Computed values

formula	space group	system	method	remark	maximum S²σ/τ at 300 K [×10¹⁰ W/(m K² s)]	maximum S²σ/τ at 600 K [×10¹⁰ W/(m K² s)]	maximum S²σ/τ at 900 K [×10¹⁰ W/(m K² s)]
CoSc7Br12	R-3	holes	r²SCAN + SOC	The undoped crystal's own electrons and holes change the coefficient by 10 μV/K or more up to 10¹⁹ per cm³ at 300 K, up to 10²¹ at 600 K and up to 10²¹ at 900 K, and the second set's often at heavier doping and lower temperature too. Those values hang on the gap, and on giving electrons and holes the same relaxation time. r2SCAN usually makes a gap too narrow. HSE06 gives these bands a gap of 0.64 eV	11	10	7.1
ZnGaAsS	R3m	valence-band holes	r²SCAN + SOC	-	6.2	20	36